| crystal | symmetry | functional | result |
|---|---|---|---|
| Ag6Al3La2 | P-62m, #189 | r2SCAN meta-GGA | average QTAIM atomic volume of La 23.8 Å3; average QTAIM atomic volume of Ag 24.7 Å3; average QTAIM atomic volume of Al 14.4 Å3 |
| C12H13NO8 | P-1, #2 | r2SCAN+rVV10 | average QTAIM atomic volume of C 8.2 Å3; average QTAIM atomic volume of H 4.6 Å3; average QTAIM atomic volume of O 16.9 Å3; average QTAIM atomic volume of N 11.8 Å3 |
| Ba3FeO9Ta2 | C2/m, #12 | r2SCAN+U | average QTAIM atomic volume of Ba 21.5 Å3; average QTAIM atomic volume of Fe 9.3 Å3; average QTAIM atomic volume of Ta 9.0 Å3; average QTAIM atomic volume of O 12.9 Å3 |
| CaH6K2Mg | Fm-3m, #225 | r2SCAN meta-GGA | average QTAIM atomic volume of K 20.9 Å3; average QTAIM atomic volume of Ca 14.1 Å3; average QTAIM atomic volume of Mg 6.0 Å3; average QTAIM atomic volume of H 14.6 Å3 |
| Co2Hf2Ni | Immm, #71 | r2SCAN meta-GGA | average QTAIM atomic volume of Hf 14.0 Å3; average QTAIM atomic volume of Co 15.3 Å3; average QTAIM atomic volume of Ni 14.9 Å3 |
| CaSi6Y2 | P6/mmm, #191 | r2SCAN meta-GGA | average QTAIM atomic volume of Ca 13.2 Å3; average QTAIM atomic volume of Y 15.8 Å3; average QTAIM atomic volume of Si 21.6 Å3 |
| MgInSb | Pnma | r2SCAN+rVV10 | average QTAIM atomic volume of Mg 7.8 Å3; average QTAIM atomic volume of In 28.7 Å3; average QTAIM atomic volume of Sb 46.8 Å3 |
| CaY2 | I4/mmm | r2SCAN meta-GGA | average QTAIM atomic volume of Ca 21.0 Å3; average QTAIM atomic volume of Y 41.6 Å3 |
| Nb2TiZr | P4mm, #99 | r2SCAN meta-GGA | average QTAIM atomic volume of Zr 19.4 Å3; average QTAIM atomic volume of Ti 15.3 Å3; average QTAIM atomic volume of Nb 21.1 Å3 |
| AsAu2Ba2Sb | P-6m2, #187 | r2SCAN+rVV10 | average QTAIM atomic volume of Ba 26.8 Å3; average QTAIM atomic volume of Au 29.0 Å3; average QTAIM atomic volume of Sb 32.7 Å3; average QTAIM atomic volume of As 29.0 Å3 |
| KMnS3Ti | P-1, #2 | r2SCAN meta-GGA | average QTAIM atomic volume of K 20.9 Å3; average QTAIM atomic volume of Mn 11.9 Å3; average QTAIM atomic volume of Ti 10.1 Å3; average QTAIM atomic volume of S 28.8 Å3 |
| C2Ti2Zr | R-3m, #166 | r2SCAN meta-GGA | average QTAIM atomic volume of Zr 11.5 Å3; average QTAIM atomic volume of Ti 13.6 Å3; average QTAIM atomic volume of C 14.2 Å3 |
| S2SeTa2 | P2_1/m, #11 | r2SCAN meta-GGA | average QTAIM atomic volume of Ta 13.6 Å3; average QTAIM atomic volume of Se 23.8 Å3; average QTAIM atomic volume of S 21.8 Å3 |
| MnS6Ti3 | P-31c, #163 | r2SCAN meta-GGA | average QTAIM atomic volume of Mn 10.8 Å3; average QTAIM atomic volume of Ti 9.1 Å3; average QTAIM atomic volume of S 24.2 Å3 |
| B4NbZr | Immm, #71 | r2SCAN meta-GGA | average QTAIM atomic volume of Zr 11.2 Å3; average QTAIM atomic volume of Nb 12.1 Å3; average QTAIM atomic volume of B 8.8 Å3 |
| Al3GeV12 | Pmmm, #47 | r2SCAN meta-GGA | average QTAIM atomic volume of V 13.1 Å3; average QTAIM atomic volume of Al 15.0 Å3; average QTAIM atomic volume of Ge 18.8 Å3 |
| B4La2PtRh4 | Fmmm, #69 | r2SCAN meta-GGA | average QTAIM atomic volume of La 19.9 Å3; average QTAIM atomic volume of Rh 16.2 Å3; average QTAIM atomic volume of Pt 20.1 Å3; average QTAIM atomic volume of B 8.7 Å3 |
| CaCo2Ga2 | I4/mmm | r2SCAN meta-GGA | average QTAIM atomic volume of Ca 13.6 Å3; average QTAIM atomic volume of Co 16.1 Å3; average QTAIM atomic volume of Ga 19.0 Å3 |
| Ag4Ca5Sn | P4/mmm, #123 | r2SCAN meta-GGA | average QTAIM atomic volume of Ca 15.1 Å3; average QTAIM atomic volume of Ag 34.9 Å3; average QTAIM atomic volume of Sn 41.4 Å3 |
| BeO4Rb2Si | Fddd, #70 | r2SCAN meta-GGA | average QTAIM atomic volume of Rb 25.7 Å3; average QTAIM atomic volume of Be 1.4 Å3; average QTAIM atomic volume of Si 2.9 Å3; average QTAIM atomic volume of O 18.2 Å3 |
| C20H28CoN4O12 | P-1, #2 | r2SCAN+rVV10 | average QTAIM atomic volume of N 14.4 Å3; average QTAIM atomic volume of H 3.7 Å3; average QTAIM atomic volume of Co 9.1 Å3; average QTAIM atomic volume of C 9.4 Å3; average QTAIM atomic volume of O 17.1 Å3 |
| Ge3La8PTe4 | R-3m, #166 | r2SCAN+rVV10 | average QTAIM atomic volume of La 24.1 Å3; average QTAIM atomic volume of Ge 37.4 Å3; average QTAIM atomic volume of P 34.9 Å3; average QTAIM atomic volume of Te 43.1 Å3 |
| Ru3V2Zn | P4/mmm, #123 | r2SCAN meta-GGA | average QTAIM atomic volume of V 8.9 Å3; average QTAIM atomic volume of Ru 17.0 Å3; average QTAIM atomic volume of Zn 11.3 Å3 |
| CsPt2Se3 | R-3m, #166 | r2SCAN+rVV10 | average QTAIM atomic volume of Cs 37.7 Å3; average QTAIM atomic volume of Pt 21.1 Å3; average QTAIM atomic volume of Se 28.7 Å3 |
| Ca2F8NaTl | Pmmm, #47 | r2SCAN meta-GGA | average QTAIM atomic volume of Na 8.2 Å3; average QTAIM atomic volume of Tl 14.2 Å3; average QTAIM atomic volume of Ca 11.5 Å3; average QTAIM atomic volume of F 14.4 Å3 |
| K4Ni(N3)6·2H2O | P-1, #2 | r2SCAN meta-GGA | average QTAIM atomic volume of K 20.0 Å3; average QTAIM atomic volume of Ni 9.2 Å3; average QTAIM atomic volume of O 18.7 Å3; average QTAIM atomic volume of N 14.1 Å3; average QTAIM atomic volume of H 2.2 Å3 |
| Au3Ba6Bi | P2_1/m, #11 | r2SCAN meta-GGA | average QTAIM atomic volume of Ba 36.0 Å3; average QTAIM atomic volume of Au 51.0 Å3; average QTAIM atomic volume of Bi 61.3 Å3 |
| (AsCl4)(AsF6) | P4/n | r2SCAN+rVV10 | average QTAIM atomic volume of As 7.9 Å3; average QTAIM atomic volume of Cl 28.9 Å3; average QTAIM atomic volume of F 14.9 Å3 |
| La2Cu2Si3 | Cmcm | r2SCAN meta-GGA | average QTAIM atomic volume of La 21.4 Å3; average QTAIM atomic volume of Cu 15.2 Å3; average QTAIM atomic volume of Si 21.2 Å3 |
| Sc4CuAu2Zn | R-3m | r2SCAN meta-GGA | average QTAIM atomic volume of Sc 11.4 Å3; average QTAIM atomic volume of Cu 21.5 Å3; average QTAIM atomic volume of Au 30.1 Å3; average QTAIM atomic volume of Zn 21.3 Å3 |
| GeSr2Te4 | P2_1/m, #11 | r2SCAN+rVV10 | average QTAIM atomic volume of Sr 21.1 Å3; average QTAIM atomic volume of Ge 19.0 Å3; average QTAIM atomic volume of Te 45.5 Å3 |
| Rb2SSeSiTe | C2/m, #12 | r2SCAN+rVV10 | average QTAIM atomic volume of Rb 30.4 Å3; average QTAIM atomic volume of Si 9.4 Å3; average QTAIM atomic volume of Te 56.1 Å3; average QTAIM atomic volume of Se 46.0 Å3; average QTAIM atomic volume of S 37.0 Å3 |